First-principles data

At the DFT-HSE06 level, rock-salt BaS (Fm-3m) shows a total magnetic moment per formula unit of 0.00 μB.